When a Li-on-Sr substitution in SrGaAlS$_4$ (P4/nbm) (optimal growth conditions for forming the defect) is calculated with r²SCAN with HSE06 band edges (remark: further charges may be stable), the defect formation energy ΔH$_D$,q (q = +1, E$_F$ = E$_V$) is 1.17 eV, the defect formation energy ΔH$_D$,q (q = 0, E$_F$ = E$_V$) is 1.73 eV and the defect formation energy ΔH$_D$,q (q = -1, E$_F$ = E$_V$) is 2.48 eV.